First-principles data

Q: What does r2SCAN give for Sc₃Ni₂Zn₃ intermetallic (#63)?
A: The formation energy is -0.39 eV per atom.

Q: What does WC give for calcium silver sulfide (CaAg₂S₄) (#88)?
A: The formation energy is -0.57 eV per atom.